Computed values

EuLu2O4 in Pnma, no. 62 | r2SCAN shifted to the HSE06 gap | refractive index at long wavelengths: 2.14 | electronic permittivity: 4.56 | refractive index at 589 nm: 2.64 | birefringence at long wavelengths: 0.239 | birefringence at 589 nm: 1.293 | onset of direct absorption at 1 per μm: 2.06 eV
Rb3HClF in P21/m, no. 11 | r2SCAN+rVV10 shifted to the HSE06 gap | refractive index at long wavelengths: 1.54 | electronic permittivity: 2.37 | refractive index at 589 nm: 1.56 | birefringence at long wavelengths: 0.006 | birefringence at 589 nm: 0.006 | Abbe number: 34
CsRu(SO4)2 in C2/m | r2SCAN shifted to the HSE06 gap | refractive index at long wavelengths: 1.74 | electronic permittivity: 3.02 | refractive index at 589 nm: 1.78 | birefringence at long wavelengths: 0.116 | birefringence at 589 nm: 0.164 | onset of direct absorption at 1 per μm: 2.81 eV
CsCuBeS2 in Cmme, no. 67 | r2SCAN shifted to the HSE06 gap | refractive index at long wavelengths: 2.14 | electronic permittivity: 4.57 | refractive index at 589 nm: 2.23 | birefringence at long wavelengths: 0.156 | birefringence at 589 nm: 0.228 | Abbe number: 15
Rb2Tl2HgBr6 in C2/m, no. 12 | r2SCAN+rVV10 shifted to the HSE06 gap | refractive index at long wavelengths: 1.97 | electronic permittivity: 3.88 | refractive index at 589 nm: 2.08 | birefringence at long wavelengths: 0.059 | birefringence at 589 nm: 0.110 | Abbe number: 10
kesterite Ag2ZnGeS4 | r2SCAN shifted to the HSE06 gap | refractive index at long wavelengths: 2.47 | electronic permittivity: 6.10 | refractive index at 589 nm: 2.69 | birefringence at long wavelengths: 0.049 | birefringence at 589 nm: 0.005 | onset of direct absorption at 1 per μm: 2.28 eV
Rb3Co2H9 in P63/mmc, no. 194 | r2SCAN shifted to the HSE06 gap | refractive index at long wavelengths: 1.67 | electronic permittivity: 2.79 | refractive index at 589 nm: 1.70 | birefringence at long wavelengths: 0.098 | birefringence at 589 nm: 0.110 | Abbe number: 32
Na7Al2Sb5 in P21/m | r2SCAN+rVV10 shifted to the HSE06 gap | refractive index at long wavelengths: 3.10 | electronic permittivity: 9.60 | refractive index at 589 nm: 3.78 | birefringence at long wavelengths: 0.370 | birefringence at 589 nm: 0.387 | onset of direct absorption at 1 per μm: 1.41 eV
LiCrSnCl6 in P-31c, no. 163 | r2SCAN+U shifted to the HSE06 gap | refractive index at long wavelengths: 2.07 | electronic permittivity: 4.30 | refractive index at 589 nm: 2.22 | birefringence at long wavelengths: 0.031 | birefringence at 589 nm: 0.050 | onset of direct absorption at 1 per μm: 2.49 eV
CsMnSbCl6 in P312, no. 149 | r2SCAN+U+rVV10 shifted to the HSE06 gap | refractive index at long wavelengths: 1.83 | electronic permittivity: 3.34 | refractive index at 589 nm: 1.89 | birefringence at long wavelengths: 0.032 | birefringence at 589 nm: 0.039 | Abbe number: 18
LiGeF3 in R-3, no. 148 | r2SCAN+rVV10 shifted to the HSE06 gap | refractive index at long wavelengths: 1.61 | electronic permittivity: 2.58 | refractive index at 589 nm: 1.64 | birefringence at long wavelengths: 0.069 | birefringence at 589 nm: 0.083 | Abbe number: 29
Rb6UMo4O18 in C2/c | r2SCAN shifted to the HSE06 gap | refractive index at long wavelengths: 1.76 | electronic permittivity: 3.11 | refractive index at 589 nm: 1.79 | birefringence at long wavelengths: 0.019 | birefringence at 589 nm: 0.019 | Abbe number: 38
Cs3AgSe2 in R-3c, no. 167 | r2SCAN+rVV10 shifted to the HSE06 gap | refractive index at long wavelengths: 1.95 | electronic permittivity: 3.80 | refractive index at 589 nm: 2.05 | birefringence at long wavelengths: 0.179 | birefringence at 589 nm: 0.224 | Abbe number: 12
Sr2ZnP2 in Ibam, no. 72 | r2SCAN+rVV10 shifted to the HSE06 gap | refractive index at long wavelengths: 2.82 | electronic permittivity: 7.97 | refractive index at 589 nm: 3.27 | birefringence at long wavelengths: 0.139 | birefringence at 589 nm: 0.229 | onset of direct absorption at 1 per μm: 1.82 eV
CrTi5(PO4)6 in P1, no. 1 | r2SCAN+U shifted to the HSE06 gap | refractive index at long wavelengths: 2.12 | electronic permittivity: 4.50 | birefringence at long wavelengths: 0.877 | birefringence at 589 nm: 1.634 | onset of direct absorption at 1 per μm: 1.34 eV | calculated onset above band gap: 0.03 eV
MgAl6O10 in Cm | r2SCAN shifted to the HSE06 gap | refractive index at long wavelengths: 1.68 | electronic permittivity: 2.81 | refractive index at 589 nm: 1.69 | birefringence at long wavelengths: 0.005 | birefringence at 589 nm: 0.005 | Abbe number: 80 [measured: MgAl6O10 (spinel, Fd-3m): refractive index 1.7266 (at 589 nm, synthetic)]